{"formula": "sillenite Bi12GaO20", "xc": "r2SCAN meta-GGA", "colour parameter L*": 49, "redness (a*)": -1, "b* (CIELAB color)": -5, "chroma in the CIE L*a*b* colour space": 5}
{"formula": "Sc5RhAu4", "sg": "P4/mmm", "xc": "r2SCAN meta-GGA", "colour parameter L*": 65, "redness (a*)": 14, "b* (CIELAB color)": 12, "chroma in the CIE L*a*b* colour space": 18}